Compound, Symmetry, Functional, Result
NaSr2AcS4, P2/m, r2SCAN+rVV10, minimum Ac–S interatomic distance 2.96 Å; minimum Na–S interatomic distance 2.96 Å; minimum Sr–S interatomic distance 2.99 Å
Sc3Ru3SiAs2, "P-62m, hexagonal", DFT-r2SCAN, minimum Ru–Si interatomic distance 2.43 Å; minimum Ru–As interatomic distance 2.61 Å; minimum Sc–Si interatomic distance 2.73 Å
Fe2B7, "Pbam, orthorhombic", DFT-r2SCAN, minimum B–B interatomic distance 1.62 Å; minimum Fe–B interatomic distance 1.93 Å
La2Zn17, "R-3m, rhombohedral", DFT-r2SCAN, minimum Zn–Zn interatomic distance 2.58 Å; minimum La–Zn interatomic distance 3.15 Å